Calculated properties

Bi2Se3(0001) (R-3m) covered by Nb2Se3(10-1) (P2_1/m) by r²SCAN+rVV10 with HSE06 band edges (remark: this method failed a lab check: a barrier's change between two metals on one substrate) => hole injection barrier 0.95 eV
crystalline W3Os on amorphous HfO2 with 2 O/nm² between them by r²SCAN with HSE06 band edges (remark: a learned potential made the glass; doubtful) => hole injection barrier 3.658 eV
largely disordered Zn3Al gate electrode on HfSiO4, with 7 O/nm² at the interface by r²SCAN with HSE06 band edges (remark: a learned potential made the glass; doubtful) => hole injection barrier 4.551 eV
Ti0.6Ga0.4O1.8 on GaN by r²SCAN with hybrid band edges (remark: a learned potential made the glass) => hole tunneling barrier 0.965 eV